Computed values

Task: estimate the GGA-PBEsol result for the indium aluminum nitride In₂Al₃N₅ [R3m, No. 160].
Answer: volume of the conventional unit cell (hexagonal axes) 371.8 Å³ and number of formula units Z 3

Task: estimate the GGA-PBEsol result for the niobium germanide NbGe [P6₃/mmc, No. 194].
Answer: unit cell volume (Z = 2) 70.84 Å³

Task: estimate the MACE-MPA-0 (machine-learned potential) result for the Zr-Mn-In-Bi compound Zr₆MnInBi [P-6, No. 174].
Answer: unit cell volume (9 atoms) 199.6 Å³ and volume per atom 22.18 Å³

Task: estimate the r²SCAN+rVV10 result for CdIr₃Sb₃S₅ [R3, No. 146].
Answer: volume of the conventional unit cell (hexagonal axes, Z = 3) 686.5 Å³

Q: What does r²SCAN+rVV10 give for the platinum iridium bromide PtIrBr₇ [C2/c, No. 15]?
A: The volume of the unit cell (72 atoms) is 1959 Å³.

Q: What does r²SCAN+U+rVV10 give for Mn₄AsCl₅ [P-1, No. 2]?
A: The cell volume (Z = 2) is 467.0 Å³.

Q: What does r²SCAN give for the La-Pt-Zn compound LaPtZn [Pnma, No. 62]?
A: The cell volume is 257.3 Å³ and the number of formula units Z is 4.

Q: What does GGA-PBEsol give for Cu₂CdSnSeS₃ [Cm, No. 8]?
A: The unit cell volume is 343.5 Å³ and the number of atoms in the cell is 16.

Q: What does MACE-MPA-0 (machine-learned potential) give for the Cr-In compound CrIn [P4/nmm, No. 129] (remark: not the ground state)?
A: The cell volume is 74.69 Å³ and the number of atoms in the cell is 4.

Q: What does Stillinger-Weber (force field) give for HgZn₃S₂Te₂ [P3m1, No. 156]?
A: The unit cell volume is 201.0 Å³, the number of formula units Z is 1 and the volume per atom is 25.13 Å³.

Task: estimate the PET-MAD-S 1.6+D3(BJ) (machine-learned potential) result for H4PbAsCl3 [R3].
Answer: unit cell volume (hexagonal axes) 549.6 Å³ and number of atoms in the cell 27

Q: What does r²SCAN give for TiNbPdAl [P4mm]?
A: The conventional cell volume is 64.16 Å³ and the number of atoms in the cell is 4.